compound & symmetry & method & result \\
\hline
C₁₀H₁₉Cl₂N₅O₂ & P2₁ & HSE06 & computed minimum direct band gap 5.81 eV; computed band gap with SOC 5.81 eV \\
Al4 As3 N1 & Pmm2 & GFN1-xTB (tight binding) & softest optical mode frequency at q = 0 (negative if unstable) 44.30 cm^-1 \\